Calculated properties

Within DFT-LDA, Rb2LaYO4 [P2/m] is found to have a static dielectric constant of 17.

Within r2SCAN and r2SCAN+rVV10, Br1 H1 O1 Rb2 [P21/m] is found to have a static dielectric constant of 5.

Within r2SCAN+D3(BJ), CsKNa2Te2 [P4mm] is found to have a static dielectric constant of 8.

Within GGA-PBEsol, Ag1 As1 Ba2 [R-3m] (remark: doubtful) is found to have a static dielectric constant of 19.

As2Se3 (diarsenic triselenide) [Pnma] was studied in r2SCAN and r2SCAN+rVV10, where its static dielectric constant equals 89. When As2Se3 (amorphous) is measured, the static permittivity is 9.

Within GGA-PBEsol, RbBe2F5 [C2] (+2.25% shear strain between [001] and [010]) is found to have a static dielectric constant of 5.

Bi1 O6 Sc1 Te1 [P-31c] was studied in r2SCAN meta-GGA, where its static dielectric constant equals 29.

Within HSE06 hybrid DFT, O6 Po1 Ti2 [Pbcn] is found to have a static dielectric constant of 148.

Within r2SCAN meta-GGA, CsBF4 [Pnma] is found to have a static dielectric constant of 5.

BaO (baria) [P63/mmc] was studied in r2SCAN and r2SCAN+rVV10, where its static dielectric constant equals 18. In the lab, BaO (rocksalt, Fm-3m) shows a static permittivity of 34.

KHClI [Pm] (at 2 GPa) was studied in r2SCAN meta-GGA, where its static dielectric constant equals 9.

Cs2 Ir3 Rb1 S6 [Cm] was studied in GGA-PBEsol, where its static dielectric constant equals 12.

Within r2SCAN meta-GGA, Rh2O3(II)-type diindium trioxide (+1.5% [010] uniaxial strain, lateral dimensions fixed) is found to have a static dielectric constant of 14.

Within GGA-PBEsol, Al2 Au2 S3 Se1 [C2] is found to have a static dielectric constant of 13.

Within r2SCAN meta-GGA, Ca3 Ge1 O8 Sr3 [C2/m] (-3% (001) biaxial strain) is found to have a static dielectric constant of 19.

Within r2SCAN+U and PBEsol+U, Cu2 F9 Ni1 [C2] is found to have a static dielectric constant of 10.